Simulation summary

MgBi2 intermetallic in #191 was studied in PBE+D3, where its volume of the unit cell (3 atoms) equals 89.82 Å³.

ZnP2 (zinc diphosphide) in #194 was studied in r2SCAN, where its unit cell volume equals 94.93 Å³ and its number of atoms in the cell equals 6.